Crystal, Space group, System, Theory, Result
beta-cristobalite SiO₂, "I4̄2d, #122", +4.5% biaxial strain parallel to (100), Tersoff (force field), E_strain 28.65 meV/atom; average in-plane stress (tensile positive) 6.293 GPa
Sc6MgIr5, Immm, -, DFT-r2SCAN, "width of the hyperbolic region 0.00 eV; mean ε2 over 800–2500 nm (interband only, no Drude term) 52"